Computed values

Within r²SCAN, ZnRh2O4 (space group Fd-3m) is found to have a mean Bader atomic volume of zinc of 11.3 Å3, a mean Bader atomic volume of rhodium of 11.5 Å3 and a mean Bader atomic volume of oxygen of 10.7 Å3.
Within r²SCAN, SrCaAgGa (space group F-43m) is found to have a Fermi-level density of states of 0.69 per eV per atom.